r2SCAN predicts that ordered Zr0.25Ti0.75Sb [R3] has a K0 of 109 GPa.